DFT results

Sb₄SiTe₇ (P3̄m1)
functional: r2SCAN+rVV10
bulk elastic modulus: 34 GPa